Simulation summary

| Crystal | Space group | Theory | Absorption threshold for vertical transitions at α = 1 μm⁻¹ [eV] | Theoretical absorption onset relative to the band gap [eV] | Absorption threshold for vertical transitions at α = 10 μm⁻¹ [eV] | Direct absorption coefficient at 589 nm [per μm] | Photovoltaic efficiency limit of a 0.5 μm film from direct optical transitions [%] |
|---|---|---|---|---|---|---|---|
| wolframite-type gallium orthoniobate | - | r2SCAN shifted to the HSE06 gap | 4.84 | 0.16 | 5.11 | 0.00 | 0.0 |
| NbI2F2 | Immm, orthorhombic | r2SCAN+rVV10 shifted to the HSE06 gap | 2.89 | 0.11 | 3.26 | 0.00 | 5.5 |
| Ca2MnNb2O8 | C2/c | r2SCAN+U shifted to the HSE06 gap | 3.91 | 0.07 | 3.98 | 0.00 | 0.1 |
| AgPb(BF4)F2 | P1, triclinic | r2SCAN+rVV10 shifted to the HSE06 gap | 5.31 | 0.35 | 6.49 | 0.00 | 0.0 |
| C20H20N2O8 | P-1 | r2SCAN+rVV10 shifted to the HSE06 gap | 4.83 | 0.27 | 5.17 | 0.00 | 0.0 |
| C18H14N4O2 | P-1, triclinic | r2SCAN+rVV10 shifted to the HSE06 gap | 3.90 | 0.07 | 3.97 | 0.00 | 0.1 |
| Rb2GaNpCl6 | P-1, triclinic | r2SCAN+rVV10 shifted to the HSE06 gap | 3.80 | 0.27 | 4.75 | 0.00 | 0.3 |
| FrSb(AsO4)2 | P-3 | r2SCAN shifted to the HSE06 gap | 4.82 | 0.46 | 5.51 | 0.00 | 0.0 |
| Sr6Nb2O11 | P1, triclinic | r2SCAN shifted to the HSE06 gap | 5.27 | 0.22 | 5.52 | 0.00 | 0.0 |
| C6H6KNaO7 | P-1, triclinic | r2SCAN+rVV10 shifted to the HSE06 gap | 6.65 | 0.16 | 7.33 | 0.00 | 0.0 |
| RbRhF4 | C2/c, monoclinic | r2SCAN shifted to the HSE06 gap | 3.11 | 0.11 | 3.71 | 0.00 | 3.3 |
| Ca4NBr5 | C2/m, monoclinic | r2SCAN+rVV10 shifted to the HSE06 gap | 3.85 | 0.06 | 4.19 | 0.00 | 0.2 |